Calculated properties

[DFT (PBE)] GeBi2Se2Te2, neutral V_Bi defect (next to 3 Se and 3 Te) in a sheet, periodic cell with 28 atoms (remark: doubtful): work function = 5.31 eV
[DFT (PBE)] HfSTe, vanadium on the Hf site in a sheet, +2% in-plane biaxial strain, 14.3% V doping (remark: doubtful): work function = 5.11 eV
[DFT (LDA)] rock-salt CdS (space group Fm-3m), (001) surface, 16.2 Å film (remark: doubtful): work function = 5.27 eV; vs lab value: CdS (P63mc): work function 5.01 eV
[DFT (PBEsol)] TiHfSi4(010) surface (space group Amm2), 7.2-Å-thick slab: work function = 4.55 eV
[DFT (PBEsol)] hcp Pd (space group P63/mmc), (0001) surface, 13.7 Å film: work function = 5.42 eV; vs lab value: Pd (Fm-3m): work function 4.97 eV (after 1000 h outgassing at 900 K, photoelectric)
[DFT (PBE)] KLaIr4Ga4 (space group P4/mmm), (001) surface: work function = 2.13 eV
[DFT (PBE)] fcc Hf(110) surface, 9.4-Å-thick slab: work function = 2.81 eV; vs lab value: Hf (P63/mmc): work function 3.9 eV (commercially pure, 0.2-3% Zr)
[r2SCAN+rVV10] Zn2CsAs2(103) surface (space group I4/mmm): work function = 4.20 eV
[DFT (PBE)] PtSr(10-10) surface (space group P6_3/mmc): work function = 2.05 eV
[DFT (PBE)] ThRh (space group Cmcm), (111) surface: work function = 3.38 eV
[WC] NbSe2, 2D sheet: work function = 5.63 eV
[DFT (r2SCAN)] Ga3Ta5(10-12) surface (space group P6_3/mcm): work function = 4.43 eV
[DFT (r2SCAN)] RuLaSb(001) surface (space group P4/nmm): work function = 2.07 eV
[DFT (PBEsol)] MnLaSi2(001) surface (space group Cmcm), 8.0-Å-thick slab: work function = 3.68 eV
[r2SCAN+rVV10] AlB2-type ThSi2(10-10) surface: work function = 4.45 eV
[DFT (PBE)] CuAl(100) surface (space group C2/m), 4.3-Å-thick slab: work function = 4.41 eV